DFT results

Pd<sub>2</sub>IrS<sub>2</sub> (Ibam); DFT-r2SCAN; mean atomic volume 16 Å³/atom
W2C (P-31m), at 300 K; DFT-r2SCAN; phonon frequency below which 50% of the heat is carried 84 cm⁻¹; phonon frequency below which 90% of the heat is carried 155 cm⁻¹
CsRb3Mn2Sb4 (Amm2); DFT-r2SCAN (remark: doubtful); mean density of states in a window of roughly ±0.2 eV centred on E<sub>F</sub> 0.441 states/eV per atom
In<sub>2</sub>Ga<sub>2</sub>B<sub>4</sub>As<sub>5</sub>P<sub>3</sub> (P1); DFT-PBEsol; mean nearest-neighbor distance d<sub>NN</sub>(P) 2.004 Å
Hf5RhSb2 (I4/mcm); DFT-r2SCAN; μ<sub>0M</sub> 0.039 T; degree of spin polarisation at the Fermi energy 9 %
NaSi (C2/c), Si vacancy, site 8f at 0.06 0.2 0.69; r²SCAN with HSE06 band edges; unpaired-electron count n<sub>unp</sub> at a net charge of +2 0.00; unpaired-electron count n<sub>unp</sub> at a net charge of +1 1; unpaired-electron count n<sub>unp</sub> at a net charge of 0 2; unpaired-electron count n<sub>unp</sub> at a net charge of -1 1
Ti<sub>3</sub>Mo<sub>2</sub>Co (P4/mmm); DFT-r2SCAN (remark: metallic, and in good metals electrons carry most of the heat); B/G ratio 4.76; longitudinal speed of sound 5.47 km/s; transverse elastic wave velocity v<sub>t</sub> 2.22 km/s; average sound velocity 2.51 km/s; Θ<sub>D</sub> 304 K; κ<sub>L</sub>,min 0.91 W/m-K
Ca<sub>2</sub>CO<sub>4</sub> (Pnma); DFT-r2SCAN; net magnetic moment μ 0.0 Bohr magnetons per atom
amorphous germanium-arsenic-selenium (16 at.% Ge, 11 at.% As and 73 at.% Se); r²SCAN+rVV10 (remark: a learned potential made the glass); average Born effective charge of As 1.67 e; average Born effective charge of Ge 2.40 e; average Born effective charge of Se -0.79 e
SrNb<sub>4</sub>O<sub>11</sub> (P6<sub>3</sub>22), vacancy on the strontium sublattice, optimal growth conditions for forming the defect; r²SCAN with HSE06 band edges (remark: further charges may be stable); E<sub>f</sub>(q = +2, E<sub>F</sub> = E<sub>VBM</sub>) 0.76 eV; E<sub>f</sub>(q = +1, E<sub>F</sub> = E<sub>VBM</sub>) 2.11 eV; E<sub>f</sub>(q = 0, E<sub>F</sub> = E<sub>VBM</sub>) 3.79 eV; E<sub>f</sub>(q = -2, E<sub>F</sub> = E<sub>VBM</sub>) 5.84 eV
CaMnO3 (R-3); r²SCAN+U; magnitude of the Mn quadrupole coupling constant 11.9 MHz; highest-frequency Mn NQR line 3.57 MHz; electric field gradient V<sub>zz</sub> at O -6.42 ×10²¹ V/m²; asymmetry parameter η of the O EFG tensor 0.69; magnitude of the O quadrupole coupling constant 3.97 MHz; highest-frequency O NQR line 1.11 MHz
Cu<sub>4</sub>SeO (P-43m); DFT-HSE06 (remark: doubtful: the cell and its end members may not have kept one structure); enthalpy of mixing ΔH<sub>mix</sub> from the Pn-3m end members Cu<sub>2</sub>O and Cu<sub>2</sub>Se -1.390 meV per atom